Sc2NiRh (110) [No. 225], no spin; r2SCAN; specific surface energy: 1.5 J/m2
BiSi2NbO8 (100) [No. 119], 10.3 Å film; PBE; specific surface energy: 0.4 J/m2
chalcopyrite ZnSnSb2 (110), 4.4 Å film; PBE+D3 (remark: doubtful: it includes the strain energy of another functional's geometry); specific surface energy: 0.6 J/m2
Zr5CuSn3 (10-10) [No. 193]; r2SCAN; specific surface energy: 1.4 J/m2
TaW2 (10-10) [No. 164], 15.8 Å film; r2SCAN (remark: doubtful: it includes the strain energy of another functional's geometry); specific surface energy: 3.6 J/m2
AcRh (210) [No. 221]; r2SCAN+rVV10; specific surface energy: 1.0 J/m2
orthorhombic CrB (010), no spin; PBE; specific surface energy: 3.3 J/m2
TiTaNbMo3 (010) [No. 35], 9.1 Å film; LDA; specific surface energy: 2.7 J/m2